r²SCAN run on SrNa2GeCl6 (R3) finished: formation energy = -1.91 eV/atom
r2SCAN+U run on TiFe2Ba3O8 (Ama2) finished: formation energy = -2.71 eV/atom
revTPSS run on SnHfGe2O8 (C2/m) (remark: doubtful: it includes the strain energy of another functional's geometry) finished: formation energy = -2.10 eV/atom
r²SCAN run on RbBaPO4 (Pnma) finished: formation energy = -2.88 eV/atom
r2SCAN+rVV10 run on HgTe1−xSx (x = 0.743) (F-43m), randomly substituted solid solution finished: formation energy = -0.17 eV/atom
r2SCAN+D3 run on cubic CoSe2 (Pa-3) finished: formation energy = -0.36 eV/atom [lab value: formation enthalpy -105.5 kJ/mol, or -0.3645 eV/atom (298.15 K, selected mean of calorimetric and electrochemical cell values)]
PBEsol run on Ru4NbTi3 (P4/mmm) finished: formation energy = -0.62 eV/atom
BEEF-vdW run on VSSe (Cm) (remark: doubtful: it includes the strain energy of another functional's geometry) finished: formation energy = -0.79 eV/atom
r2SCAN-L run on Mo3Pt2Cu3 (R32) (remark: doubtful: it includes the strain energy of another functional's geometry) finished: formation energy = 0.12 eV/atom
r²SCAN run on AlCuAu2 (P4/mmm) finished: formation energy = -0.24 eV/atom
PET-OMat-S (machine-learned potential) run on MnMoAs (P4/nmm) (remark: not the ground state) finished: formation energy = -0.05 eV/atom
r²SCAN run on Ta2Ca2O7 (Fd-3m) finished: formation energy = -3.34 eV/atom
r²SCAN run on Li2UPuN4 (I-4m2) finished: formation energy = -1.33 eV/atom
r2SCAN+U run on Cu2FeRh3O7 (P-1) finished: formation energy = -0.99 eV/atom
MACE-MPA-0 (machine-learned potential) run on PbS2 (Pnnm) finished: formation energy = -0.28 eV/atom
HSE06 run on Tc3La2O9 (Imma) finished: formation energy = -2.31 eV/atom
TM run on Bi2AsS2 (C2/m) finished: formation energy = -0.32 eV/atom
HSE06 run on ordered Sr0.5Ca0.5Se2 (P4/nbm) finished: formation energy = -1.46 eV/atom
PBEsol run on ZnTlAlS4 (I-4) finished: formation energy = -0.67 eV/atom
HSE06 run on Hf2RhZn (Fm-3m) finished: formation energy = -0.50 eV/atom
r²SCAN run on CrEu3O6 (Cmc2_1) finished: formation energy = -2.99 eV/atom
r²SCAN run on AuPdCa4 (C2/c) finished: formation energy = -0.58 eV/atom
r2SCAN+rVV10 run on C17H18BrO2P (P-1) finished: formation energy = -0.14 eV/atom
r²SCAN run on TaHf2C2N (P6_3mc) finished: formation energy = -1.27 eV/atom
r2SCAN+rVV10 run on SrB2H6 (R3m) finished: formation energy = -0.43 eV/atom
MS0 run on C5Si3 (Cm) (remark: doubtful: it includes the strain energy of another functional's geometry) finished: formation energy = 0.15 eV/atom
r2SCAN+rVV10 run on NpPb2CsCl8 (P-1) finished: formation energy = -1.88 eV/atom
PBEsol run on PtBaSi2P (I4mm) finished: formation energy = -0.77 eV/atom
r2SCAN+rVV10 run on InPO4 (I4_1/amd) finished: formation energy = -2.28 eV/atom
HSE06 run on CdAg2GeS4 (Pmn2_1) finished: formation energy = -0.45 eV/atom
r²SCAN run on GaZnCa (Imm2) finished: formation energy = -0.49 eV/atom
r²SCAN run on RuGe (Pnma) finished: formation energy = -0.22 eV/atom